Calculated properties

compound; space group; theory; result
Ir2WTe6; P-1; r2SCAN+rVV10; "unit cell volume 902.5 Å³; number of formula units Z 4"
Co2Cu; I4/mcm; MACE-MPA-0 (machine-learned potential); cell volume V (12 atoms) 144.2 Å³
WMoS4; P-6m2; MACE-MPA-0+D3(BJ) (machine-learned potential); conventional cell volume (6 atoms) 107.2 Å³
Ni7Rh2Cu2; P-1; DFT (r2SCAN); "unit cell volume 125.4 Å³; number of formula units Z 1"
CaSnSe2; R-3m; r2SCAN+rVV10; "cell volume V (hexagonal axes) 321.5 Å³; number of atoms in the cell 12"
Mo3Sb2; R-3m; revTPSS; "unit cell volume (hexagonal axes) 573.2 Å³; number of formula units Z 6"
Ca2Pd9Ga3; C2/c; DFT (r2SCAN); "unit cell volume 929.0 Å³; number of formula units Z 4; volume per atom 16.59 Å³"
HfRuRhIn; F-43m; DFT (LDA); "unit cell volume (Z = 4) 254.0 Å³; volume per atom 15.87 Å³"
niobium tin carbide; Cmcm; DFT (r2SCAN); cell volume (Z = 4) 254.5 Å³
MgIrP; P21/c; DFT (r2SCAN); "unit cell volume 185.5 Å³; number of formula units Z 4"
GeSi3; Cm; SevenNet-0 (machine-learned potential); "cell volume 506.9 Å³; number of formula units Z 6"
rock-salt zirconium carbide; -; DFT (LDA); "cell volume V (Z = 4) 100.5 Å³; volume per atom 12.56 Å³"
Ag2PbAsI; P3m1; MACE-MPA-0 (machine-learned potential); "volume of the conventional unit cell 147.2 Å³; number of formula units Z 1"
RuCuGa2; Fm-3m; DFT (r2SCAN); unit cell volume (Z = 4) 214.3 Å³
TbAu2TlAs2; P-3m1; DFT (r2SCAN); "volume of the unit cell 143.1 Å³; number of atoms in the cell 6"
Zr3Mn3Ge2Si; P-62m; DFT (r2SCAN); volume of the conventional unit cell (9 atoms) 150.8 Å³